Calculated properties

Pd<sub>4</sub>PtCo<sub>4</sub>Fe<sub>3</sub> [Pmm2] by EAM (force field) -> unit cell volume (12 atoms) 154.4 Å³, volume per atom 12.86 Å³
ZnPt<sub>5</sub>Se [P4/mmm] by HSEsol -> unit cell volume 107.7 Å³, number of atoms in the cell 7, volume per atom 15.39 Å³
orthorhombic SiS<sub>2</sub> by DFT-r2SCAN -> cell volume 318.6 Å³, number of atoms in the cell 12
GeTeS [I-42d] by r²SCAN+rVV10 -> cell volume V 2922 Å³, number of atoms in the cell 96, volume per atom 30.44 Å³
ZnSrBa [P4/nmm] by r²SCAN+rVV10 -> conventional cell volume (Z = 2) 236.1 Å³
BeMn<sub>3</sub>Se<sub>4</sub> [P-43m] by DFT-PBEsol (remark: not the ground state) -> unit cell volume 180.7 Å³, number of atoms in the cell 8
ordered RuRh<sub>2</sub>In<sub>2.5</sub>Ga<sub>0.5</sub> [I4mm] by HISS -> unit cell volume (24 atoms) 375.1 Å³
Na [Fm-3m] by DFT-PBE -> unit cell volume 144.8 Å³, number of atoms in the cell 4